- V2RhPd6 [C2/m]: r2SCAN formation energy relative to the convex hull 41 meV per atom, E_coh 4.62 eV/atom, DOS at E_F 0.93 per eV per atom, bare Sommerfeld coefficient 19.80 mJ/(mol K²), theoretical density 10.79 g/cm^3